DFT results

We ran r2SCAN + spin-orbit coupling on holes in Sr2PdO3 (strontium palladium oxide) (space group #71) (remark: The undoped crystal's own electrons and holes change the coefficient by 10 μV/K or more up to 10¹⁹ per cm³ at 600 K and up to 10²⁰ at 900 K, and the second set's often at heavier doping and lower temperature too. Those values, of which some even have their sign reversed, hang on the gap, and on giving electrons and holes the same relaxation time. r2SCAN usually makes a gap too narrow. HSE06 gives these bands a gap of 2.03 eV) and found that its thermopower S with 1e+18 carriers/cm³ at 300 K is 728 μV/K, its thermopower S with 1e+19 carriers/cm³ at 300 K is 530 μV/K, its thermopower S with 1e+20 carriers/cm³ at 300 K is 333 μV/K and its thermopower S with 1e+21 carriers/cm³ at 300 K is 143 μV/K.